Calculated properties

r2SCAN+rVV10 with HSE06 band edges gives orthorhombic InVO4(011) covered by fcc Cu(100) (remark: this method failed a lab check: a barrier's change between two metals on one substrate) an n-type Schottky barrier height of 1.02 eV and a p-type Schottky barrier height of 3.62 eV.
r2SCAN with HSE06 band edges predicts that the CaAl2–AlGaN2(10-10) interface (remark: this method failed its lab check) has an n-type Schottky barrier height of 1.54 eV and a p-type Schottky barrier height of 2.64 eV.